## rhombohedral ZnPdF6(0001)/orthorhombic RuP2(010) heterojunction
r2SCAN+rVV10 with HSE06 band edges results
VBO (film − the substrate): -2.30 eV
CBO (film − the substrate): 0.56 eV

## L10 MnIr (P4/mmm), dilute Ta solute
r²SCAN results
remark: it replaces Mn
solution enthalpy at the solid solubility limit: 0.20 eV
ΔV: 7.5 Å³ per solute atom

## Pd6Sn2P (P-62m), 119Sn Mössbauer resonance
r²SCAN results
tin isomer shift referenced to SnO2 or CaSnO3: 1.62 mm/s
ΔE_Q(Sn): -0.87 mm/s
main component V_zz of the EFG tensor at Sn: 10.4 ×10²¹ V/m²
EFG asymmetry parameter η at the Sn site: 0.00

## Bi2(SO4)(TeO3)2 (C2/c), Cl on O's site, site 8f at 0.2 0.27 0.62
r2SCAN with HSE06 band edges results
remark: further charges may be stable
emission linewidth at room temperature for hole capture by the 0 charge state: 0.68 eV

## LaMgPd6 (P4/mmm)
r²SCAN results
magnitude of the Mg quadrupole coupling constant: 0.822 MHz
highest ν_NQR(Mg): 0.247 MHz

## CrFeAs2 (Pnnm)
r²SCAN results
μ_0M: 1.01 T
spin polarization at the Fermi level: -54 %

## Li6Mn2O7 (P-1)
r2SCAN+U results
valence-band separation E_v1 − E_v2 within the VBM spin channel: 0.01 eV

## AlB2-type ytterbium disilicide
r²SCAN results
V/N: 18.3 Å^3/atom

## Ta3B2 (P4/mbm), under uniaxial strain of +1.5% in the [100] direction
r²SCAN results
unit-cell edge length c: 3.279 Å
crystallographic density D_x: 14.73 g cm⁻³
average nearest-neighbor distance ⟨d_NN⟩: 2.244 Å
shortest Ta–neighbor distance in the first coordination shell: 2.447 Å
maximum first-shell Ta–neighbour separation r_max: 2.831 Å
average strain perpendicular to the loading direction: -0.299 %
experiment: unstrained Ta3B2 (P4/mbm): density = 15 g/cm³ (X-ray); unstrained Ta3B2 (tetragonal, U3Si2 type, P4/mbm): a = 6.184, c = 3.286 Å

## CsNiS (C2/m)
r2SCAN+rVV10 results
VLT (10 nm film): 76 %
spectral width of the indefinite-permittivity range: 0.95 eV
average interband ε₂ between 800 and 2500 nm: 3.0

## LiBa4TaNb2O12 (I4/mmm)
HSE results
V/N: 13.8 Å^3/atom

## Sr4As2S (I-42d), (1 0 0) surface
r²SCAN results
remark: may be polar
specific surface energy: 0.86 J/m^2

## C10H16Li4N2O10 (P-1)
r2SCAN+rVV10 shifted to the HSE06 gap results
direct-transition absorption onset at α = 1 × 10⁴ cm⁻¹: 6.14 eV
calculated E_onset − E_g: 0.05 eV
direct-transition absorption onset at α = 10 × 10⁴ cm⁻¹: 7.54 eV
optical absorption coefficient for vertical transitions at a wavelength of 589 nm: 0.00 per μm
theoretical maximum power conversion efficiency of a 0.5 μm thick solar cell from direct absorption: 0.0 %

## film of hexagonal Ti3Se4(10-10) on cubic YNi2(110)
r2SCAN+rVV10 results
work of separation: 2.13 J/m^2
shortest nearest-neighbor distance across the interface: 2.29 Å
work function difference (film minus the substrate): 0.69 eV

## ordered FrGa0.5Al0.5Se2 (C2)
r2SCAN+rVV10 shifted to the HSE06 gap results
long-wavelength refractive index: 2.09
ε_∞: 4.36
optical constant n at 589 nm: 2.17
long-wavelength birefringence: 0.106
double refraction for 589 nm light: 0.117
Abbe no.: 18

## CaHf4Se8 (R-3m)
r²SCAN results
RMS Fermi velocity v_F,rms: 5.49 10⁵ m/s
Drude plasma frequency for E ∥ a: 3.69 eV
intraband plasma frequency for b-axis polarisation: 3.69 eV
Drude plasma frequency for E ∥ c: 1.23 eV